Computed values

Calculations on Mn₂TiO₄ (space group No. 160) with r²SCAN+U yield a total spin moment of 0.00 μB per formula unit.
With r²SCAN, we obtain for AuScGeO₅ (space group No. 9) a net magnetic moment per formula unit of 0.00 μB.
Calculations on KMn4AsSe3 (space group Pm) with r²SCAN yield a net moment per formula unit of 0.00 μB.
Calculations on Cr₂NbWO₈ (space group No. 65) with r²SCAN (remark: the magnetic order is undecided) yield a net moment of 0.00 μB per formula unit.
Calculations on MgTiH₆ (space group No. 166) with GGA-PBE yield a magnetic moment of 0.00 μB/formula unit.
With r²SCAN+rVV10, we obtain for KTl2Ag3S3 (space group P63/mmc) a magnetic moment of 0.00 μB per formula unit.
With r²SCAN, we obtain for Co₄Sn₅ (space group No. 10) (remark: the magnetic order is undecided) a total spin moment of 7.28 μB/formula unit.
Calculations on CoTa (space group No. 221) with MS1 (remark: not the ground state) yield a net magnetic moment of 1.8 μB/formula unit.